DFT results

Q: What does r²SCAN give for Ca₃Ge₉B₃₆C [R3m]?
A: The hydrostatic piezoelectric strain constant is 0.0 pC/N, the lowest principal piezoelectric d coefficient (E ∥ polar axis) is 0.0 pC/N, the highest piezoelectric charge constant in shear is 0.0 pC/N and the k²_max (thickness-shear mode) is 0.0 %.